First-principles data

| Crystal | Space group | Method | Sunlight absorbed by an opaque piece [%] | Daylight through a 10 nm film [%] | Width of hyperbolic range [eV] | Mean interband ε2 from 800 to 2500 nm |
|---|---|---|---|---|---|---|
| TaIrTe4 | Cm | r2SCAN+rVV10 | 60 | 34 | 0.00 | 9.0 |